Calculated properties

Q: What does HSE06 give for BaBiIn3 (Fmm2)?
A: The unit-cell volume is 664.5 Å³ and the number of atoms in the cell is 20.

Task: estimate the r2SCAN result for Al2RhZn (P-3m1).
Answer: unit-cell volume (Z = 2) 119.8 Å³ and volume per atom 14.98 Å³

Q: What does SG4 give for Au12Cu3Zn (Im-3m)?
A: The unit-cell volume (32 atoms) is 504.4 Å³.

Task: estimate the r2SCAN result for GaNi9Sr2 (Cmmm).
Answer: unit-cell volume 345.6 Å³ and number of atoms in the cell 24

Q: What does PBEsol give for AlCu (Cmcm)?
A: The unit-cell volume (Z = 4) is 107.4 Å³ and the volume per atom is 13.42 Å³.

Q: What does PBE give for TiWO5 (Pmma)?
A: The unit-cell volume is 169.9 Å³ and the number of formula units Z is 2.

Task: estimate the SevenNet-0 (machine-learned potential) result for LiCuSc2Te4 (I-42m).
Answer: unit-cell volume 524.5 Å³ and number of formula units Z 2

Task: estimate the revPBE result for L12 Mg3Sn.
Answer: unit-cell volume 92.27 Å³ and number of formula units Z 1

Task: estimate the r2SCAN result for Fe3Pd5 (Cmmm).
Answer: unit-cell volume 225.6 Å³ and number of atoms in the cell 16

Task: estimate the MACE-MPA-0 (machine-learned potential) result for C4Ta2TiV (P4/mmm).
Answer: unit-cell volume 83.28 Å³ and number of formula units Z 1

Task: estimate the r2SCAN result for AsLiMn (P4/nmm).
Answer: unit-cell volume (6 atoms) 104.4 Å³ and volume per atom 17.40 Å³

Q: What does SevenNet-0 (machine-learned potential) give for LaAg3Sb2 (P-3m1)?
A: The unit-cell volume (6 atoms) is 143.6 Å³ and the volume per atom is 23.93 Å³.

Task: estimate the MACE-MPA-0 (machine-learned potential) result for Hg3Sn3S2Te4 (P4mm).
Answer: unit-cell volume 356.2 Å³ and number of atoms in the cell 12

Task: estimate the r2SCAN result for Al2LiNbO6 (R3).
Answer: unit-cell volume (hexagonal axes) 284.7 Å³, number of atoms in the cell 30 and volume per atom 9.490 Å³

Q: What does HSE06 give for ordered Sn0.5Ge0.5P (I-42d)?
A: The unit-cell volume (16 atoms) is 360.5 Å³ and the volume per atom is 22.53 Å³.

Task: estimate the PBE result for cubic perovskite magnesium titanium trioxide.
Answer: unit-cell volume 56.45 Å³ and number of formula units Z 1

Task: estimate the SevenNet-0 (machine-learned potential) result for O12ReSc6 (R-3).
Answer: unit-cell volume (hexagonal axes, Z = 3) 661.4 Å³

Task: estimate the AM05 result for B2 W0.5Mo0.5.
Answer: unit-cell volume (2 atoms) 30.89 Å³

Task: estimate the PBE result for GeMg2N4Si (Pc).
Answer: unit-cell volume 182.9 Å³ and number of formula units Z 2

Q: What does r2SCAN+rVV10 give for Cl10PtSc6 (C2/m)?
A: The unit-cell volume is 780.0 Å³ and the number of atoms in the cell is 34.

Task: estimate the r2SCAN result for AcB4Ir4 (P4_2/n).
Answer: unit-cell volume (Z = 2) 241.7 Å³

Task: estimate the r2SCAN+rVV10 result for N2SeS2O2 (C2/c).
Answer: unit-cell volume 486.6 Å³ and number of atoms in the cell 28

Q: What does LAK give for AgBr6Cs2Tl (Fm-3m)?
A: The unit-cell volume is 1440 Å³ and the number of atoms in the cell is 40.

Q: What does r2SCAN give for Hg3Se4Zn (I-42m)?
A: The unit-cell volume is 442.3 Å³ and the number of formula units Z is 2.

Task: estimate the SevenNet-0+D3(BJ) (machine-learned potential) result for Cl2HfO6P2 (P-3m1).
Answer: unit-cell volume 173.9 Å³, number of formula units Z 1 and volume per atom 15.81 Å³

Q: What does r2SCAN give for CoH6K2Zn (P-3m1)?
A: The unit-cell volume (10 atoms) is 127.8 Å³.

Task: estimate the r2SCAN+SOC result for Ir2TiVY (F222).
Answer: unit-cell volume 370.0 Å³ and number of atoms in the cell 20

Q: What does PBEsol give for GeInN2Ti4 (P-6m2)?
A: The unit-cell volume (Z = 1) is 105.9 Å³ and the volume per atom is 13.24 Å³.

Q: What does PET-OMat-S (machine-learned potential) give for AgNi (P4/mmm)?
A: The unit-cell volume is 28.23 Å³ and the number of formula units Z is 1.

Q: What does PBEsol give for Cs2RbAsF6 (Fm-3m)?
A: The unit-cell volume (Z = 4) is 827.4 Å³.

Q: What does PBEsol give for AuLaSn (P6_3/mmc)?
A: The unit-cell volume is 154.6 Å³ and the number of atoms in the cell is 6.

Q: What does r2SCAN give for Fe6CuAlC (F-43m)?
A: The unit-cell volume is 408.6 Å³ and the number of atoms in the cell is 36.